DFT results

## TiCu₂K₂S₄ in No. 132
MPB, on r2SCAN+rVV10 with the gap of HSE06 results
least pitch of two waveguides at 1310 nm: 1498 nm